{"compound": "GeHSe", "space_group": "Immm", "method": "r2SCAN+rVV10", "energy above hull (E_hull) [meV atom⁻¹]": 102, "cohesive energy [eV per atom]": 3.09, "density [g/cm^3]": 4.01}
{"compound": "O4Rh2Sr", "space_group": "#80", "method": "r2SCAN", "energy above hull (E_hull) [meV atom⁻¹]": 152, "cohesive energy [eV per atom]": 4.88, "density [g/cm^3]": 6.47}
{"compound": "C2H5O3Re", "space_group": "#14", "method": "r2SCAN+rVV10", "energy above hull (E_hull) [meV atom⁻¹]": 213, "cohesive energy [eV per atom]": 4.61, "density [g/cm^3]": 3.81, "formation energy with SOC [eV per atom]": -0.634}
{"compound": "Cl6Rb2TiTl", "space_group": "#59", "method": "r2SCAN+U+rVV10", "energy above hull (E_hull) [meV atom⁻¹]": 37, "density [g/cm^3]": 3.31, "formation energy with SOC [eV per atom]": -1.880}
{"compound": "Li3ZrV2S6", "space_group": "C2/m", "method": "r2SCAN", "energy above hull (E_hull) [meV atom⁻¹]": 0.0, "cohesive energy [eV per atom]": 4.68, "density [g/cm^3]": 3.35}
{"compound": "Cu2(AsO4)Cl", "space_group": "P21/m", "method": "r2SCAN+U", "energy above hull (E_hull) [meV atom⁻¹]": 32, "density [g/cm^3]": 4.47}
{"compound": "C11H16O3", "space_group": "#20", "method": "r2SCAN+rVV10", "energy above hull (E_hull) [meV atom⁻¹]": 104, "cohesive energy [eV per atom]": 4.68, "density [g/cm^3]": 1.44}
{"compound": "Ca3IrNaO6", "space_group": "#167", "method": "r2SCAN", "energy above hull (E_hull) [meV atom⁻¹]": 0.0, "cohesive energy [eV per atom]": 5.21, "density [g/cm^3]": 5.23, "formation energy with SOC [eV per atom]": -2.357, "cohesive energy per atom with spin-orbit coupling (SOC) [eV per atom]": 5.15}
{"compound": "In3PaSe6Sr2", "space_group": "#12", "method": "r2SCAN+rVV10", "energy above hull (E_hull) [meV atom⁻¹]": 72, "cohesive energy [eV per atom]": 4.27, "density [g/cm^3]": 5.57, "formation energy with SOC [eV per atom]": -1.361}
{"compound": "C17H15N2O3P", "space_group": "#2", "method": "r2SCAN+rVV10", "energy above hull (E_hull) [meV atom⁻¹]": 277, "cohesive energy [eV per atom]": 5.10, "density [g/cm^3]": 1.50}
{"compound": "IrVZn2", "space_group": "#216", "method": "r2SCAN", "energy above hull (E_hull) [meV atom⁻¹]": 74, "cohesive energy [eV per atom]": 3.98, "density [g/cm^3]": 11.5, "formation energy with SOC [eV per atom]": -0.294}
{"compound": "Cu2LaLuO2S2", "space_group": "#99", "method": "r2SCAN", "energy above hull (E_hull) [meV atom⁻¹]": 50, "cohesive energy [eV per atom]": 5.66, "density [g/cm^3]": 7.09}
{"compound": "AcO6OsRa2", "space_group": "#225", "method": "r2SCAN", "energy above hull (E_hull) [meV atom⁻¹]": 0.0, "cohesive energy [eV per atom]": 5.73, "density [g/cm^3]": 9.43, "formation energy with SOC [eV per atom]": -2.570}
{"compound": "ErLi2S4Tm", "space_group": "#10", "method": "r2SCAN", "remark": "4f levels left out", "energy above hull (E_hull) [meV atom⁻¹]": 0.0, "density [g/cm^3]": 5.02}
{"compound": "Mg6CoTe2", "space_group": "P-62m", "method": "r2SCAN", "energy above hull (E_hull) [meV atom⁻¹]": 164, "cohesive energy [eV per atom]": 2.48, "density [g/cm^3]": 3.81}
{"compound": "Mg2O6TaW", "space_group": "#146", "method": "r2SCAN+U", "energy above hull (E_hull) [meV atom⁻¹]": 113, "density [g/cm^3]": 7.60}